Simulation summary

[PBEsol] Cd2NbO7Ta (Cm): cell volume V (Z = 2) = 335.3 Å³
[EAM (force field)] Co3Ni (P6_3/mmc): unit cell volume (8 atoms) = 91.11 Å³, volume per atom = 11.39 Å³
[r2SCAN] CaMo3O6 (Cm): unit cell volume = 255.6 Å³, number of atoms in the cell = 20
[PBE] HfTaC (P3m1): cell volume (Z = 1) = 45.10 Å³
[PBE] CsCl-type HgLi (Pm-3m): cell volume (Z = 1) = 37.34 Å³
[PET-MAD-S 1.6 (machine-learned potential)] Ga2Al2As3P (Fmm2): unit cell volume (32 atoms) = 711.6 Å³, volume per atom = 22.24 Å³
[MACE-MPA-0 (machine-learned potential)] AgCsSe3U (Cmcm): unit-cell volume = 760.8 Å³, number of atoms in the cell = 24, volume per atom = 31.70 Å³
[r2SCAN] Ba5O15Ta4 (P-3m1): unit-cell volume = 345.9 Å³, number of formula units Z = 1, volume per atom = 14.41 Å³
[PBEsol] Ba4CuFeO6 (C2/m): volume of the conventional unit cell = 407.4 Å³, number of atoms in the cell = 24
[PBEsol] PbCdSTe (R3m): unit-cell volume (hexagonal axes, 24 atoms) = 629.0 Å³, volume per atom = 26.21 Å³
[HSE06] Mg4CoFe10O20 (I41/a): cell volume (Z = 4) = 1504 Å³
[revPBE+D3] B2Mg3O6 (Pnnm): unit cell volume (Z = 2) = 205.3 Å³, volume per atom = 9.330 Å³
[r2SCAN+rVV10] Li4Te (R-3m): unit-cell volume (hexagonal axes) = 597.6 Å³, number of formula units Z = 6
[PET-OMat-S (machine-learned potential)] CdMgO4Zn2 (P4mm) (remark: doubtful: it relaxed to a cell whose proportions differ from the given one's by over 8%): unit-cell volume (8 atoms) = 130.4 Å³, volume per atom = 16.29 Å³
[PBE] CoRhRuTi (Pmmm): unit cell volume (4 atoms) = 53.55 Å³
[PET-MAD-S 1.6 (machine-learned potential)] ordered Rb0.5K1.5Po (P-4m2): cell volume V = 298.7 Å³, number of atoms in the cell = 6
[r2SCAN+D3(BJ)] Cl2FI (P-1): cell volume V (8 atoms) = 210.6 Å³
[r2SCAN+rVV10] LiAsO3 (Pnna): volume of the unit cell (Z = 4) = 177.6 Å³
[r2SCAN] AuNi4Tm (F-43m): cell volume = 323.3 Å³, number of formula units Z = 4, volume per atom = 13.47 Å³
[SevenNet-l3i5 (machine-learned potential)] Cs2AuH5 (I4mm): cell volume V (Z = 2) = 368.4 Å³
[PET-OMAD-S (machine-learned potential)] GaInLi2Te4 (I-4): volume of the unit cell = 493.6 Å³, number of formula units Z = 2
[PBEsol] BaAg2SiS3Se (Cmc21): volume of the unit cell = 732.6 Å³, number of formula units Z = 4
[SevenNet-0 (machine-learned potential)] CuRhTi4 (P4/mmm): cell volume = 93.85 Å³, number of atoms in the cell = 6
[PET-OMAD-S (machine-learned potential)] AgGaSe2 (C2/m): volume of the unit cell = 157.0 Å³, number of atoms in the cell = 8
[r2SCAN] rock salt CTa (Fm-3m): conventional cell volume = 89.19 Å³, number of formula units Z = 4
[PBEsol] AsCaGeRu2 (I4mm): unit-cell volume = 176.4 Å³, number of formula units Z = 2, volume per atom = 17.64 Å³
[r2SCAN+rVV10] BrO4ThV (C2/m): unit cell volume = 495.9 Å³, number of atoms in the cell = 28
[rVV10] Mo2PtS6 (C2/m): unit cell volume = 343.8 Å³, number of atoms in the cell = 18, volume per atom = 19.10 Å³
[PET-OMat-S+D3(BJ) (machine-learned potential)] MgSe2Te2Zn3 (Pmm2): cell volume V (8 atoms) = 210.4 Å³, volume per atom = 26.30 Å³
[MS2] Ga2S5Sn2 (Pna2_1): cell volume V = 860.0 Å³, number of atoms in the cell = 36
[LDA] Ga2MgN4Sn (Pmm2): unit-cell volume (8 atoms) = 100.1 Å³, volume per atom = 12.51 Å³
[PBEsol] AlO2Rb (Fd-3m): unit cell volume = 521.5 Å³, number of formula units Z = 8, volume per atom = 16.30 Å³